* Ag1 Ni3 Ru2 [P4/mmm], on the lattice of Fe2Ni3Ag: vdW-DF-cx theoretical energy gap 0.00 eV
* ordered In0.5Ga0.5Sb [Pmm2]: DFT-LDA theoretical energy gap 0.00 eV; vs experiment: In0.5Ga0.5Sb (alloy, F-43m): band gap 0.43 eV
* ordered YSi1.25Ge0.75 [C2]: r²SCAN+SOC theoretical energy gap 0.00 eV
* Br2 I4 Sn3 [P-3m1], at 6 GPa: r²SCAN0 theoretical energy gap 2.40 eV